Simulation summary

With PBEsol+SOC, we obtain for tetragonal Co$_3$Ni$_2$Ag (P4/mmm, #123) (remark: another spin order may be lower) a total magnetic moment of 6.49 μB/formula unit. Calculations on monoclinic TcCrLaSrO$_6$ (P2$_1$, #4) with r2SCAN+U yield a magnetic moment per formula unit of 0.00 μB. With rev-vdW-DF2, we obtain for tetradymite Bi$_2$Te$_2$S a magnetic moment per formula unit of 0.00 μB. Calculations on Heusler SnCuRh$_2$ with r2SCAN yield a total magnetic moment of 0.00 μB/formula unit. With r2SCAN, we obtain for monoclinic Mn$_5$V$_2$SbO$_{12}$ (C2/m, #12) (remark: another spin order may be lower) a magnetic moment per formula unit of 24.0 μB. With r2SCAN+U, we obtain for monoclinic Nb$_2$Mg$_2$CuO$_8$ (C2/c, #15) a total magnetic moment of 1.00 μB per formula unit. Calculations on triclinic V$_2$Cu$_5$O$_8$ (P$\bar{1}$, #2) with r2SCAN+U (remark: the magnetic order is undecided) yield a magnetic moment per formula unit of 1.00 μB. Calculations on orthorhombic BiAgSCl$_2$ (Cmcm, #63) with r2SCAN+D4 yield a total spin moment of 0.00 μB/formula unit. With r2SCAN, we obtain for monoclinic Pt$_4$HgTe$_3$ (Pm, #6) a net moment per formula unit of 0.00 μB. With r2SCAN, we obtain for monoclinic arsenic pentasulfide (As$_2$S$_5$) (P2$_1$/c, #14) a magnetic moment of 0.00 μB/formula unit. With r2SCAN+rVV10, we obtain for Ag2InS2I (Pnma) a net moment per formula unit of 0.00 μB. With PBEsol, we obtain for Ti2Nb2C3 (R-3m) a magnetic moment of 0.00 μB per formula unit. Calculations on tetragonal Ga$_3$CoHoGe (I4mm, #107) with PBEsol (remark: 4f moments left out) yield a net moment per formula unit of 0.00 μB. Calculations on tetragonal PdCoFe$_2$ (P4/mmm, #123) with PBE (remark: another spin order may be lower) yield a magnetic moment per formula unit of 7.72 μB. With optB86b-vdW, we obtain for tetragonal Pt$_5$PdCo$_2$ (I4/mmm, #139) (remark: another spin order may be lower) a magnetic moment per formula unit of 5.79 μB. Calculations on triclinic Al$_5$Fe$_{11}$O$_{24}$ (P1, #1) with r2SCAN yield a magnetic moment of 0.00 μB per formula unit.